a photodiode's simulation (drift-diffusion, with HSE06's gap and AMSET on r2SCAN's bands) predicts that monoclinic Na₂ZnSi₃O₈ in P2₁ has a photodiode f_3dB of 1.70 GHz, a bandwidth-efficiency product of 1.69 GHz, a saturation photocurrent per unit area of 143.1 A/cm² and a QE at 193 nm of 99 %.
a photodiode's simulation (drift-diffusion, with G0W0's gap and AMSET on r2SCAN's bands) gives ilmenite-type MgSnO3 in R-3 (wavelength: 213, thickness: 1200, diameter: 40, bias: 3, gap: G0W0, bands: semilocal) a photodiode f_3dB of 20.07 GHz, a QE at 213 nm of 100 %, a bandwidth-efficiency product of 20.07 GHz and a saturation photocurrent per unit area of 3183.2 A/cm².
a photodiode's simulation (drift-diffusion from r2SCAN and HSE06, with an input set by hand) gives chalcopyrite silver aluminum selenide in I4̄2d (wavelength: 355, thickness: 2000, diameter: 50, bias: 3, gap: HSE06, bands: semilocal, hole mobility: 310) (remark: with an input set by hand) a photodiode f_3dB of 11.25 GHz, a QE at 355 nm of 100 %, a bandwidth-efficiency product of 11.25 GHz and a saturation photocurrent per unit area of 475.4 A/cm².
a photodiode's simulation (drift-diffusion, with HSE06's gap and AMSET on r2SCAN's bands) gives orthorhombic HgZnAsBr in Pna2₁ (wavelength: 355, thickness: 2000, diameter: 80, bias: 5, gap: HSE06, bands: semilocal) a photodiode f_3dB of 3.67 GHz, a QE at 355 nm of 100 %, a bandwidth-efficiency product of 3.67 GHz and a saturation photocurrent per unit area of 241.0 A/cm².
a photodiode's simulation (drift-diffusion, with HSE06's gap and AMSET on r2SCAN's bands) gives monoclinic Pb₃WO₆ in C2/c (remark: for evenly absorbed light, since the calculation absorbs none) a photodiode f_3dB of 2.68 GHz and a saturation photocurrent per unit area of 3353.5 A/cm².